DFT results

Compound	Space group	Functional	Remark	Result
Al2In2P3As	Pmm2	DFT-PBEsol	-	unit cell volume 187.2 Å³; number of formula units Z 1; volume per atom 23.40 Å³
Ta2O5	C2/m	DFT-PBEsol	-	cell volume V 250.9 Å³; number of atoms in the cell 14
Lu2AsBi	R-3m	r2SCAN+SOC	-	unit cell volume (hexagonal axes) 310.9 Å³; number of atoms in the cell 12
ZnCaO2	R-3m	DFT-PBEsol	-	cell volume (hexagonal axes) 137.0 Å³; number of atoms in the cell 12
Mg5Zn	R32	DFT-PBEsol	-	unit cell volume (hexagonal axes, 18 atoms) 372.3 Å³
IrNaS2	R-3m	DFT-PBEsol	-	unit-cell volume (hexagonal axes) 210.6 Å³; number of atoms in the cell 12
Bi3SbSe3Te3	Cm	PBE+D3(BJ)	-	cell volume V (Z = 2) 610.0 Å³
ordered Mo0.5W0.5Au5	C2/m	DFT-PBEsol	-	unit cell volume 403.8 Å³; number of atoms in the cell 24
CaMnO2	Amm2	DFT-r2SCAN	-	unit-cell volume 98.24 Å³; number of atoms in the cell 8
Zn8Pt2NbTa	C2/m	SG4	-	conventional cell volume 349.3 Å³; number of formula units Z 2; volume per atom 14.55 Å³
In2Au	P4/mmm	SevenNet-l3i5 (machine-learned potential)	-	cell volume 74.68 Å³; number of atoms in the cell 3; volume per atom 24.89 Å³
CaGaBSnO6	R3	HISS	-	cell volume (hexagonal axes, Z = 3) 356.1 Å³; volume per atom 11.87 Å³
Co2LaCaSi4	Amm2	DFT-PBEsol	-	unit cell volume 270.4 Å³; number of formula units Z 2
pyrite-type MgSe2	-	DFT-HSE06	-	unit cell volume 269.8 Å³; number of atoms in the cell 12
Ga6AlBP4Sb4	Cm	PET-OMAD-S (machine-learned potential)	-	unit cell volume (32 atoms) 727.4 Å³
P2Te2O7	C2/m	BEEF-vdW	-	volume of the conventional unit cell (22 atoms) 376.4 Å³
Al2Sr3O6	I4/mmm	TM	-	unit-cell volume (Z = 2) 284.7 Å³
YNaSSe	R3m	DFT (LDA)	-	unit cell volume (hexagonal axes) 271.0 Å³; number of atoms in the cell 12; volume per atom 22.58 Å³
AgMg2Cl5	Cmcm	PBE0-1/3	-	conventional cell volume (32 atoms) 740.6 Å³
ZnPt3V2	P4/mmm	r2SCAN+rVV10	-	unit cell volume 83.55 Å³; number of atoms in the cell 6
Bi2Te3	R-3m	PET-MAD-S 1.6+D3(BJ) (machine-learned potential)	-	conventional cell volume (hexagonal axes) 525.1 Å³; number of formula units Z 3; volume per atom 35.01 Å³
AlSc2InO6	R3	MACE-MPA-0 (machine-learned potential)	-	volume of the conventional unit cell (hexagonal axes, 30 atoms) 341.8 Å³
Cu4Pr3Ba	Pmmm	r2SCAN+rVV10	-	unit-cell volume 212.3 Å³; number of atoms in the cell 8
ordered Cs0.5Rb1.5Se	Pmc2_1	r2SCAN+rVV10	-	unit cell volume (12 atoms) 467.2 Å³; volume per atom 38.93 Å³
Cd4PtPd15	P4/mmm	DFT-r2SCAN	-	cell volume 314.0 Å³; number of formula units Z 1; volume per atom 15.70 Å³
Rh6RuCr3	P2_1/m	DFT-r2SCAN	-	cell volume (20 atoms) 270.6 Å³
B2 AlNi	Pm-3m	BLYP	-	cell volume (Z = 1) 25.23 Å³
Fe2Cr2C	P4/mmm	DFT-PBE	doubtful	volume of the unit cell 51.96 Å³; number of formula units Z 1
In4P3Sb	R3m	DFT-PBEsol	-	unit cell volume (hexagonal axes) 660.9 Å³; number of formula units Z 3; volume per atom 27.54 Å³
CuBaTeO6	P312	DFT-r2SCAN	-	unit cell volume 132.4 Å³; number of atoms in the cell 9
PdAg2PtMg2	Pm	DFT-r2SCAN	-	unit cell volume (Z = 1) 98.34 Å³
OsRbP	P4/nmm	r2SCAN+rVV10	-	volume of the unit cell (6 atoms) 179.5 Å³; volume per atom 29.92 Å³